Calculations on tetragonal LaNiGe3 in I4mm with r2SCAN yield a conventional cell volume (Z = 2) of 188.0 Å³ and a volume per atom of 18.80 Å³.

Calculations on rhombohedral TlLuTe2 in R-3m with r2SCAN+rVV10 yield a conventional cell volume (hexagonal axes, Z = 3) of 395.5 Å³.

Calculations on NiCuGa in Amm2 with r2SCAN+rVV10 yield a conventional cell volume of 165.6 Å³ and a number of atoms in the cell of 12.

With TPSS, we obtain for ZrWN2 in P-6 a conventional cell volume of 142.2 Å³ and a number of atoms in the cell of 12.

With r2SCAN+rVV10, we obtain for orthorhombic RbPa2S5 in Immm a conventional cell volume of 404.2 Å³, a number of atoms in the cell of 16 and a volume per atom of 25.26 Å³.

With WC, we obtain for half-Heusler MgAuSn a conventional cell volume of 267.8 Å³ and a number of atoms in the cell of 12.

With PET-OMat-S (machine-learned potential), we obtain for orthorhombic Pu2RuOsB8 in Amm2 (remark: not the ground state) a conventional cell volume (24 atoms) of 246.0 Å³.

With MACE-MPA-0+D3(BJ) (machine-learned potential), we obtain for InAlO3 in C2/m a conventional cell volume of 220.2 Å³ and a number of atoms in the cell of 20.

With r2SCAN, we obtain for orthorhombic Nb4O5 in Cmmm a conventional cell volume (Z = 2) of 221.8 Å³ and a volume per atom of 12.32 Å³.

With SCAN+rVV10, we obtain for monoclinic TeSe2 in C2 (remark: doubtful: it relaxed to a cell whose proportions differ from the given one's by over 8%) a conventional cell volume (Z = 2) of 170.5 Å³.

With r2SCAN, we obtain for IrZn8 in I4/mmm a conventional cell volume (18 atoms) of 248.9 Å³.

With PET-OMat-S (machine-learned potential), we obtain for tetragonal FeAlGe in P4/nmm a conventional cell volume (6 atoms) of 86.39 Å³.

With r2SCAN+rVV10, we obtain for tetragonal Rb2SnTe5 in I4/mcm a conventional cell volume (32 atoms) of 1175 Å³ and a volume per atom of 36.72 Å³.

With HSE06, we obtain for orthorhombic ScMnSi in Pnma a conventional cell volume (12 atoms) of 210.0 Å³.

Calculations on trigonal NiCoS2 in P-3m1 with MACE-MPA-0 (machine-learned potential) yield a conventional cell volume of 52.31 Å³ and a number of atoms in the cell of 4.

Calculations on fluorite-type silicon dioxide with r2SCAN yield a conventional cell volume of 93.04 Å³ and a number of atoms in the cell of 12.

With SevenNet-0 (machine-learned potential), we obtain for Ni2GaSb in Pmn21 (remark: doubtful: it relaxed to a cell whose proportions differ from the given one's by over 8%) a conventional cell volume of 120.7 Å³ and a number of atoms in the cell of 8.

With r2SCAN, we obtain for Zr6O2N in Pnnm a conventional cell volume of 288.2 Å³, a number of atoms in the cell of 18 and a volume per atom of 16.01 Å³.

Calculations on rhombohedral Zr2Cr3Ir in R-3m with SevenNet-l3i5 (machine-learned potential) yield a conventional cell volume (hexagonal axes, Z = 3) of 282.1 Å³.

Calculations on ZnCd2C3N6 in C2/m with optB88-vdW yield a conventional cell volume (Z = 2) of 304.7 Å³ and a volume per atom of 12.69 Å³.

Calculations on InGeTe in R-3m with r2SCAN+rVV10 yield a conventional cell volume (hexagonal axes) of 559.8 Å³ and a number of formula units Z of 6.

With r2SCAN+U, we obtain for manganese metasilicate clinopyroxene a conventional cell volume (40 atoms) of 460.4 Å³ and a volume per atom of 11.51 Å³.

Calculations on hexagonal BaAg2Sn3 in P6/mmm with PET-OMat-S (machine-learned potential) yield a conventional cell volume of 166.8 Å³ and a number of formula units Z of 1.

With r2SCAN+rVV10, we obtain for orthorhombic PuCl2F2 in Cmmm a conventional cell volume of 215.4 Å³, a number of formula units Z of 2 and a volume per atom of 21.54 Å³.

With rMS-RPBEl, we obtain for cubic YCo4Ga in F-43m a conventional cell volume (24 atoms) of 329.1 Å³ and a volume per atom of 13.71 Å³.

Calculations on orthorhombic PdP2O6 in Pmna with r2SCAN+rVV10 yield a conventional cell volume (18 atoms) of 234.5 Å³ and a volume per atom of 13.03 Å³.

Calculations on tetragonal CaZn2O3 in I4/mmm with PBEsol yield a conventional cell volume (12 atoms) of 132.8 Å³.

Calculations on trigonal PbSi5C6 in P3m1 with r2SCAN yield a conventional cell volume of 138.1 Å³ and a number of formula units Z of 1.

With r2SCAN, we obtain for orthorhombic ZrTi4N5 in Immm a conventional cell volume of 201.8 Å³, a number of formula units Z of 2 and a volume per atom of 10.09 Å³.

Calculations on monoclinic PbSnSTe in C2/m with PET-OMat-S (machine-learned potential) yield a conventional cell volume of 477.6 Å³, a number of atoms in the cell of 16 and a volume per atom of 29.85 Å³.

Calculations on tetragonal Mg2HgZnSe4 in I-42m with SCAN+rVV10 yield a conventional cell volume of 409.4 Å³ and a number of formula units Z of 2.

Calculations on orthorhombic ZnGaPS in Pmm2 with HSE06+D3 yield a conventional cell volume (4 atoms) of 78.48 Å³.